At the r2SCAN+U+rVV10 level, Mn2CdRb3Cl9 (space group P-3m1) shows an energy offset ΔE to the next same-spin valence band of 0.00 eV. At the r2SCAN level, HgCuRbF6 (space group Imma) shows an energy offset ΔE to the next same-spin valence band of 0.37 eV.